DFT results

* MgCdSn2Bi4 (I-4): DFT (LDA) density of states N(E) averaged over approximately EF ± 0.2 eV 0.043 states/eV per atom
* cobalt nickel germanide (Co₂NiGe₃) (C2/m): DFT (LDA) density of states N(E) averaged over approximately EF ± 0.2 eV 0.610 states/eV per atom